Calculated properties

According to PET-MAD-S 1.6 (machine-learned potential), Pt3Zn3Sn2 (Pmm2, orthorhombic) ((010)-plane biaxial strain: +2%) has an elastic strain energy of 5.092 meV atom⁻¹ and an average of the two in-plane principal stresses (tension taken as positive) of 2.433 GPa. According to DFT (PBE), antifluorite lithia (shear strain of +0.75% between the [001] and [110] directions) has an elastic strain energy of 0.084 meV atom⁻¹ and a τ of 0.423 GPa. According to PET-OMat-S (machine-learned potential), a sheet of InGaSe2 (+1.2% biaxial strain in its plane) has an elastic strain energy of 2.132 meV atom⁻¹ and a mean in-plane 2D stress (positive = tensile) of 0.821 N/m. At the GFN1-xTB (tight binding) level, CuAu-ordered Ga2PAs (P-4m2) (+1.5% biaxial strain in the (001) plane) shows an elastic strain energy of 2.855 meV atom⁻¹ and an average of the two in-plane principal stresses (tension taken as positive) of 1.318 GPa.